{"compound": "Cu₂AmO₂(PO₄)₂", "space_group": "C2/m", "method": "r2SCAN meta-GGA", "dNN(P–O) [angstrom]": 1.51, "dNN(Am–O) [angstrom]": 1.75, "dNN(Cu–O) [angstrom]": 1.95}
{"compound": "CsS2O4", "space_group": "P21/c", "method": "r2SCAN meta-GGA", "dNN(S–O) [angstrom]": 1.45, "S–S nearest-neighbor distance [angstrom]": 2.13, "dNN(Cs–O) [angstrom]": 3.08}
{"compound": "AlCrSe₃", "space_group": "Cmc2₁", "method": "r2SCAN+rVV10", "dNN(Al–Se) [angstrom]": 2.35, "dNN(Cr–Se) [angstrom]": 2.53}
{"compound": "La2Pd4PtGe3", "space_group": "P-4m2", "method": "r2SCAN meta-GGA", "dNN(Pd–Ge) [angstrom]": 2.43, "dNN(Pd–Pt) [angstrom]": 2.67, "dNN(La–Pd) [angstrom]": 3.17}
{"compound": "LaPoI", "space_group": "Pmmn", "method": "r2SCAN+rVV10", "dNN(La–I) [angstrom]": 3.19, "dNN(La–Po) [angstrom]": 3.26}
{"compound": "CeMg2Ag4", "space_group": "I4/mmm", "method": "r2SCAN meta-GGA", "Ag–Ag nearest-neighbor distance [angstrom]": 2.78, "Mg–Mg nearest-neighbor distance [angstrom]": 2.82, "dNN(Ce–Ag) [angstrom]": 3.08}
{"compound": "BiNiTe", "space_group": "Pmn2₁", "method": "r2SCAN meta-GGA", "dNN(Ni–Te) [angstrom]": 2.57, "dNN(Bi–Ni) [angstrom]": 2.69}
{"compound": "NiRu₂Ir₂", "space_group": "C2/c", "method": "r2SCAN meta-GGA", "Ir–Ir nearest-neighbor distance [angstrom]": 2.62, "Ru–Ru nearest-neighbor distance [angstrom]": 2.62, "dNN(Ni–Ir) [angstrom]": 2.63}
{"compound": "Zr₂Zn₂In", "space_group": "P4/mbm", "method": "r2SCAN meta-GGA", "Zn–Zn nearest-neighbor distance [angstrom]": 2.47, "dNN(Zr–Zn) [angstrom]": 2.75, "dNN(Zn–In) [angstrom]": 2.95}
{"compound": "chrysene (C₁₈H₁₂)", "method": "r2SCAN+rVV10", "dNN(C–H) [angstrom]": 1.08, "C–C nearest-neighbor distance [angstrom]": 1.36}
{"compound": "La3FeIn3Ge2", "space_group": "P-62m", "method": "r2SCAN meta-GGA", "dNN(Fe–In) [angstrom]": 2.86, "dNN(In–Ge) [angstrom]": 2.97, "dNN(La–Fe) [angstrom]": 3.07}
{"compound": "TiSb2", "space_group": "C2/m", "method": "r2SCAN meta-GGA", "dNN(Ti–Sb) [angstrom]": 2.85}
{"compound": "Tl₂LaNpS₄", "space_group": "P2/m", "method": "r2SCAN+rVV10", "dNN(Np–S) [angstrom]": 2.82, "dNN(La–S) [angstrom]": 2.88, "dNN(Tl–S) [angstrom]": 3.22}
{"compound": "Mg₂AgZn₆", "space_group": "C2/m", "method": "r2SCAN meta-GGA", "Zn–Zn nearest-neighbor distance [angstrom]": 2.52, "dNN(Ag–Zn) [angstrom]": 2.60, "dNN(Mg–Zn) [angstrom]": 2.85}
{"compound": "Zr₃Ru₂Pd", "space_group": "P4/mmm", "method": "r2SCAN meta-GGA", "dNN(Zr–Ru) [angstrom]": 2.81, "dNN(Zr–Pd) [angstrom]": 2.91}
{"compound": "Gd2Zr2O5Se2", "space_group": "I4/mmm", "method": "r2SCAN meta-GGA", "dNN(Zr–O) [angstrom]": 1.96, "dNN(Gd–O) [angstrom]": 2.52, "dNN(Gd–Se) [angstrom]": 2.98}
{"compound": "Fe₆OF₁₁", "space_group": "Amm2", "method": "r2SCAN+U", "dNN(Fe–O) [angstrom]": 1.92, "dNN(Fe–F) [angstrom]": 1.98}
{"compound": "Sr₂EuNbO₆", "space_group": "P2₁/c", "method": "r2SCAN meta-GGA", "dNN(Nb–O) [angstrom]": 2.00, "dNN(Eu–O) [angstrom]": 2.29, "dNN(Sr–O) [angstrom]": 2.51}
{"compound": "Ag₅CuCl₈", "space_group": "I4̄", "method": "r2SCAN+rVV10", "dNN(Cu–Cl) [angstrom]": 2.28, "dNN(Ag–Cl) [angstrom]": 2.58}
{"compound": "NaTaS3", "space_group": "C2/c", "method": "r2SCAN meta-GGA", "dNN(Ta–S) [angstrom]": 2.34, "dNN(Na–S) [angstrom]": 2.76}
{"compound": "FrBiHgTe₃", "space_group": "Cmcm", "method": "r2SCAN+rVV10", "dNN(Hg–Te) [angstrom]": 2.81, "dNN(Bi–Te) [angstrom]": 3.14, "dNN(Fr–Te) [angstrom]": 3.91}
{"compound": "K₄(H₆TeO₆)(P₄O₁₂)·2H₂O", "space_group": "C2/c", "method": "r2SCAN meta-GGA", "dNN(H–O) [angstrom]": 0.98, "dNN(P–O) [angstrom]": 1.48, "dNN(Te–O) [angstrom]": 1.92, "dNN(K–O) [angstrom]": 2.73}
{"compound": "SrLaAg₄", "space_group": "Immm", "method": "r2SCAN meta-GGA", "Ag–Ag nearest-neighbor distance [angstrom]": 2.75, "dNN(La–Ag) [angstrom]": 3.32, "dNN(Sr–Ag) [angstrom]": 3.32}
{"compound": "RhAs", "space_group": "P4/nmm", "method": "r2SCAN meta-GGA", "dNN(Rh–As) [angstrom]": 2.46}